Calculated properties

Within DFT-r2SCAN, Ni₅AlB₂ (space group Immm, #71) is found to have a unscreened plasma energy of free electrons of 4.26 eV, a least unscreened plasma energy over polarisations of 3.26 eV, a lowest plasmon of 14.94 eV, a plasmonic quality −ε1/ε2 at 633 nm of 0.41, a sunlight absorbed by an opaque piece of 38 % and a daylight through a 10 nm film of 30 %. Mo₃As₇ (space group Im3̄m, #229) was studied in DFT-r2SCAN, where its unscreened plasma energy of free electrons equals 1.92 eV, its lowest plasmon equals 21.04 eV, its sunlight absorbed by an opaque piece equals 51 %, its daylight through a 10 nm film equals 17 % and its mean interband ε2 from 800 to 2500 nm equals 20. Within DFT-r2SCAN, NdNiGe2 (space group Cmcm) is found to have a unscreened plasma energy of free electrons of 4.48 eV, a least unscreened plasma energy over polarisations of 3.52 eV, a lowest plasmon of 15.82 eV, a sunlight absorbed by an opaque piece of 46 %, a daylight through a 10 nm film of 28 % and a width of hyperbolic range of 0.00 eV. Nb₂RuPt₆ (space group C2/m, #12) was studied in DFT-r2SCAN, where its unscreened plasma energy of free electrons equals 3.70 eV, its least unscreened plasma energy over polarisations equals 3.54 eV, its sunlight absorbed by an opaque piece equals 36 %, its daylight through a 10 nm film equals 13 %, its width of hyperbolic range equals 0.00 eV and its mean interband ε2 from 800 to 2500 nm equals 59. Within DFT-r2SCAN, Zr₃NiAu₂Al₃ (space group P6̄2m, #189) is found to have a unscreened plasma energy of free electrons of 2.26 eV, a least unscreened plasma energy over polarisations of 1.55 eV, a lowest plasmon of 15.69 eV, a sunlight absorbed by an opaque piece of 44 %, a daylight through a 10 nm film of 22 % and a width of hyperbolic range of 0.00 eV. Within DFT-r2SCAN, LaC2 (space group C2/c) is found to have a unscreened plasma energy of free electrons of 4.55 eV, a least unscreened plasma energy over polarisations of 3.52 eV, a lowest plasmon of 2.68 eV, a width of clear window above plasmon of 0.21 eV, a plasmonic quality −ε1/ε2 at 633 nm of 2.0 and a sunlight absorbed by an opaque piece of 36 %. Within DFT-r2SCAN, Pd₂CuAgAu₄ (space group P4/mmm, #123) is found to have a unscreened plasma energy of free electrons of 7.08 eV, a least unscreened plasma energy over polarisations of 6.66 eV, a plasmonic quality −ε1/ε2 at 633 nm of 0.51, a sunlight absorbed by an opaque piece of 32 %, a daylight through a 10 nm film of 33 % and a width of hyperbolic range of 0.00 eV. NbRuRhZn (space group F-43m) was studied in DFT-r2SCAN, where its unscreened plasma energy of free electrons equals 1.83 eV, its lowest plasmon equals 15.49 eV, its sunlight absorbed by an opaque piece equals 44 %, its daylight through a 10 nm film equals 15 % and its mean interband ε2 from 800 to 2500 nm equals 32.